Computed values

Q: What does r²SCAN give for tetragonal Hf4Co4Si7 [I4/mmm]?
A: The spectral reflectance R(λ) at 450 nm is 45 %, the spectral reflectance R(λ) at 550 nm is 45 %, the spectral reflectance R(λ) at 633 nm is 47 % and the spectral reflectance R(λ) at 650 nm is 47 %.

Task: estimate the r²SCAN result for orthorhombic Mg5Ga3 [Cmmm].
Answer: spectral reflectance R(λ) at 450 nm 80 %, spectral reflectance R(λ) at 550 nm 80 %, spectral reflectance R(λ) at 633 nm 77 % and spectral reflectance R(λ) at 650 nm 77 %

Q: What does r²SCAN give for Ni8Si2B [C2/m]?
A: The spectral reflectance R(λ) at 450 nm is 48 %, the spectral reflectance R(λ) at 550 nm is 52 %, the spectral reflectance R(λ) at 633 nm is 57 % and the spectral reflectance R(λ) at 650 nm is 58 %.

Task: estimate the r²SCAN result for tetragonal Hf4RuZn3 [P4/mmm].
Answer: spectral reflectance R(λ) at 450 nm 53 %, spectral reflectance R(λ) at 550 nm 54 %, spectral reflectance R(λ) at 633 nm 60 % and spectral reflectance R(λ) at 650 nm 60 %

Task: estimate the r²SCAN result for Rh4Ir3Zn [C2/m].
Answer: spectral reflectance R(λ) at 450 nm 73 %, spectral reflectance R(λ) at 550 nm 77 %, spectral reflectance R(λ) at 633 nm 78 % and spectral reflectance R(λ) at 650 nm 78 %

Q: What does r²SCAN give for tetragonal VRh6Sb [P4/mmm]?
A: The spectral reflectance R(λ) at 450 nm is 71 %, the spectral reflectance R(λ) at 550 nm is 72 %, the spectral reflectance R(λ) at 633 nm is 72 % and the spectral reflectance R(λ) at 650 nm is 72 %.

Task: estimate the r²SCAN result for hexagonal Nb3ZnC2 [P63/mmc].
Answer: spectral reflectance R(λ) at 450 nm 52 %, spectral reflectance R(λ) at 550 nm 56 %, spectral reflectance R(λ) at 633 nm 58 % and spectral reflectance R(λ) at 650 nm 58 %

Task: estimate the r²SCAN result for tetragonal ZrIrPt2 [P4/mmm].
Answer: spectral reflectance R(λ) at 450 nm 60 %, spectral reflectance R(λ) at 550 nm 51 %, spectral reflectance R(λ) at 633 nm 51 % and spectral reflectance R(λ) at 650 nm 52 %